At the r2SCAN level, GdPd2In3 (space group P6/mmm) (remark: another spin order may be lower) shows a total magnetic moment of 7.34 μB per formula unit.
At the r²SCAN+rVV10 level, SnO (space group Pbca) shows a total magnetic moment of 0.00 μB per formula unit.
At the r2SCAN level, Mn3Rb2Se4 (space group Cm) shows a total magnetic moment of 0.00 μB per formula unit.
At the r²SCAN+rVV10 level, Sc3SbTe3 (space group Pm-3m) shows a total magnetic moment of 0.00 μB per formula unit.
At the r2SCAN level, B2O3 (space group Pc) shows a total magnetic moment of 0.00 μB per formula unit.
At the r2SCAN level, Rb2Pd3Te4 (space group Fmmm) shows a total magnetic moment of 0.00 μB per formula unit.
At the r²SCAN+rVV10 level, Ce8B4C5N3 (space group Cm) shows a total magnetic moment of 0.00 μB per formula unit.
According to HSE06+D3, TiGeO3 (space group R-3) has a total magnetic moment of 0.00 μB per formula unit.
At the LDA level, Ag2NiFe (space group P4mm) (remark: another spin order may be lower) shows a total magnetic moment of 3.21 μB per formula unit.
According to revPBE+D3, alpha-MoMnO4 (remark: D3 may have made this false; in its own antiferromagnetic order) has a total magnetic moment of 0.00 μB per formula unit.
At the r2SCAN level, NiPt (space group R-3m) shows a total magnetic moment of 1.13 μB per formula unit.
At the r2SCAN level, KLiSi2 (space group I-42d) shows a total magnetic moment of 0.00 μB per formula unit.
At the r²SCAN+rVV10 level, CdMnAl4Se8 (space group P-4) shows a total magnetic moment of 0.00 μB per formula unit.
At the r2SCAN level, Zr2ScTe (space group I-4) shows a total magnetic moment of 0.00 μB per formula unit.
According to PBE, Pt2IrTh2Ba (space group Cmcm) has a total magnetic moment of 0.00 μB per formula unit.
According to LDA, MnZnSi (space group P4/nmm) (remark: not the ground state) has a total magnetic moment of 1.58 μB per formula unit.
At the r²SCAN+U level, TiHgO3 (space group R-3) shows a total magnetic moment of 0.00 μB per formula unit.
According to r²SCAN+D3, ScBi2S4Cl (space group C2/m) has a total magnetic moment of 0.00 μB per formula unit.
At the PBE level, AgBaGe (space group Immm) shows a total magnetic moment of 0.00 μB per formula unit.
According to r²SCAN+D4, Y3SbSe6 (space group P2_1/m) has a total magnetic moment of 0.00 μB per formula unit.
At the r2SCAN level, Ni2RhCr (space group F222) (remark: doubtful) shows a total magnetic moment of 0.00 μB per formula unit.
At the WC level, Ni3FeSi2 (space group P-3m1) (remark: other calculations of this phase find no net moment) shows a total magnetic moment of 0.93 μB per formula unit.
At the r²SCAN+rVV10 level, Co2Nb (space group I4/mmm) shows a total magnetic moment of 0.00 μB per formula unit.
At the r²SCAN+rVV10 level, MoVTe2Cl6O3F7 (space group Pm) shows a total magnetic moment of 0.00 μB per formula unit.
At the r2SCAN level, PrZn3P3 (space group P63/mmc) (remark: 4f moments left out) shows a total magnetic moment of 0.00 μB per formula unit.
According to r²SCAN+U, Rb2CoF4 (space group I4/mmm) has a total magnetic moment of 0.00 μB per formula unit.
According to r2SCAN, Ti4Cr2Ag3O13 (space group C2/m) (remark: another spin order may be lower) has a total magnetic moment of 4.99 μB per formula unit.
According to revPBE+D3, L21 AlTiCo2 has a total magnetic moment of 1.0 μB per formula unit.
According to HSEsol, Fe3Si (space group Fm-3m) has a total magnetic moment of 8.01 μB per formula unit.
According to r²SCAN+rVV10, orthorhombic CeSrO3 has a total magnetic moment of 0.00 μB per formula unit.
According to r²SCANh, CdBe15Si16As16P16 (space group P1) has a total magnetic moment of 0.00 μB per formula unit.
At the r2SCAN level, NiAs-type NiBi (space group P63/mmc) shows a total magnetic moment of 0.00 μB per formula unit.